DFT (r2SCAN) predicts that the (01-12) surface of cadmium metagermanate ilmenite (outermost layer O, subsurface CdO, from the bulk band edges) has an E_vac − E_CBM of 4.70 eV.
DFT (r2SCAN) predicts that tetragonal sodium europium double molybdate [I-4] has an elastic shear modulus of 37.1 GPa, a modulus of elasticity of 96.1 GPa, a Poisson ratio (ν) of 0.29, a D_calc of 5.29 g cm⁻³, a hydrostatic bulk modulus of 77.2 GPa and a Ranganathan–Ostoja-Starzewski anisotropy index of 0.41.
hybrid DFT (HSE06) predicts that monoclinic C32 Cl16 Cu1 N8 [C2/m] has a max. abs. magnetic moment per Cu atom (within atomic spheres) of 0.70 μ_B.
DFT (r2SCAN) predicts that tetragonal Ga2 O6 Sr3 [I4/mmm] has an electron effective mass in the ab plane of 0.32 m₀ and an electron effective mass along [001] of 0.89 m₀.
r²SCAN+rVV10 predicts that PbSnS2 [P21/m] has an elastic shear modulus of 20 GPa and a modulus of elasticity of 50 GPa.
DFT (r2SCAN) gives Mg2RuO4 [Fd-3m] a compression modulus of 167 GPa.
DFT (r2SCAN) predicts that tetragonal Ag1 Ga2 La5 [I4/mcm] has a cell volume per atom of 30.5 Å³/atom.
DFT (r2SCAN) gives orthorhombic Ir3 Mn1 V2 [Cmmm] a 3d-projected electron count per V site in the occupied bands of 3.8, an occupied V 3d band center relative to the Fermi level of -2.37 eV, a 3d-projected electron count per Mn site in the occupied bands of 5.6, an occupied Mn 3d band center relative to the Fermi level of -2.85 eV, a 5d-projected electron count per Ir site in the occupied bands of 8.0 and an occupied Ir 5d band center relative to the Fermi level of -3.45 eV.
r²SCAN+rVV10 gives tetragonal Ba5 O4 [I4/m] a magnetic moment per atom of 0.00 μ_B/atom.
PET-MAD-S 1.6 (machine-learned potential) predicts that rhombohedral Al1 La1 Pt4 Zn2 [R-3m] has a compression modulus of 126 GPa.
DFT (r2SCAN) predicts that monoclinic zinc borate phosphate [Cm] (for T = 300 K) has an a-axis lattice thermal conductivity of 1.8 W/(m K), a lattice thermal conductivity κ_l in the b direction of 1.4 W/(m K) and a phonon thermal conductivity parallel to c of 2.0 W/(m K).
DFT (r2SCAN) predicts that CrB-type calcium monosilicide (remark: metallic, and in good metals electrons carry most of the heat) has a carrier thermal conductivity at 300 K according to the Wiedemann–Franz law of 20 W/(m K), a K/G of 1.36, a longitudinal elastic wave velocity (v_l) of 6.86 km/s, a transverse elastic wave velocity v_t of 4.18 km/s, an average elastic wave velocity v_m of 4.62 km/s, a Θ_D of 479 K and a minimal lattice thermal conductivity (k_min) of 1.0 W/(m K).